Calculated properties

formula & symmetry & system & functional & result \\
\hline
weberite GaNiNa$_2$F$_7$ & - & - & r2SCAN+U & antiferromagnetic transition temperature 12 K; mean-field ordering temperature 25 K; Curie–Weiss temperature -25 K; magnon energy bandwidth 6.4 meV; fastest spin-wave speed 3.2 km s⁻¹; lowest spin-wave speed c$_{min}$ 1.4 km s⁻¹ \\
SrBa$_2$O$_3$ (102) & Fddd & terminated by a half layer of Ba$_2$O$_2$ over BaSrO$_2$ & r²SCAN & empty surface state depth below E$_C$ 0.22 eV; mean of the two principal surface stresses (tension positive) 0.8 N/m \\